Simulation summary

Pb2SnCdTe4 (R-3m)
functional: DFT-PBEsol
cell volume (hexagonal axes, Z = 3): 748.2 Å³